First-principles data

Calculations on Ga1 Ni1 Ta1 [F-43m, cubic] (-2% (001) biaxial strain) with PET-OMat-S (machine-learned potential) yield a lowest optical phonon at the zone centre (negative if imaginary) of 189.4 cm⁻¹. Calculations on Ga1 Sn2 Zr1 [I4/mmm, tetragonal] with HSE yield a lowest optical phonon at the zone centre (negative if imaginary) of 77.89 cm⁻¹. Calculations on Sb2 Zr3 [R-3m, rhombohedral] with MACE-MPA-0 (machine-learned potential) yield a lowest optical phonon at the zone centre (negative if imaginary) of 29.01 cm⁻¹. Calculations on Pd5 Si3 [Cmmm, orthorhombic] with PET-OMat-S (machine-learned potential) yield a lowest optical phonon at the zone centre (negative if imaginary) of -105.5 cm⁻¹. Calculations on Co1 Fe1 Ni2 [P4/mmm, tetragonal] (-2% (001) biaxial strain) with MEAM (force field) yield a lowest optical phonon at the zone centre (negative if imaginary) of 210.9 cm⁻¹. With r²SCAN, we obtain for Al2 Li2 S3 Se1 [C2, monoclinic] a lowest optical phonon at the zone centre (negative if imaginary) of 109.9 cm⁻¹. Calculations on Al4 Ta2 Ti1 [I4/mmm, tetragonal] with HSE yield a lowest optical phonon at the zone centre (negative if imaginary) of 114.5 cm⁻¹. With LDA, we obtain for In2 Pb1 Sn1 [I-4m2, tetragonal] (uniaxially strained by -1% along [010]) a lowest optical phonon at the zone centre (negative if imaginary) of 53.77 cm⁻¹. Calculations on O11 Sc2 Si4 [P-1, triclinic] with SevenNet-l3i5+D3(BJ) (machine-learned potential) yield a lowest optical phonon at the zone centre (negative if imaginary) of -132.5 cm⁻¹. Calculations on vanadium diboride (VB2) [R-3m, rhombohedral] (uniaxially strained by -0.8% along [0001]) with HSE yield a lowest optical phonon at the zone centre (negative if imaginary) of 298.0 cm⁻¹. Calculations on Se4 Tl3 V1 [I-43m, cubic] with GGA-PBEsol yield a lowest optical phonon at the zone centre (negative if imaginary) of 29.82 cm⁻¹. With r²SCAN+D3(BJ), we obtain for K1 Li1 O1 [Cmce, orthorhombic] a lowest optical phonon at the zone centre (negative if imaginary) of 40.88 cm⁻¹, a mean electronic relative permittivity of 2.844 and a long-wavelength refractive index (mean over directions) of 1.687. Calculations on SrAg5 [P6/mmm] (+3% biaxial strain in the (11-20) plane, other dimensions held) with CHGNet 0.3.0 (machine-learned potential) yield a lowest optical phonon at the zone centre (negative if imaginary) of 20.60 cm⁻¹. Calculations on anatase-type SnO2 [I41/amd] with r²SCAN yield a lowest optical phonon at the zone centre (negative if imaginary) of 150.8 cm⁻¹. With r²SCAN, we obtain for AuCuSb [F-43m] a lowest optical phonon at the zone centre (negative if imaginary) of 87.10 cm⁻¹. Calculations on ZrPt2Ga [P63/mmc] with HSEsol yield a lowest optical phonon at the zone centre (negative if imaginary) of 65.95 cm⁻¹.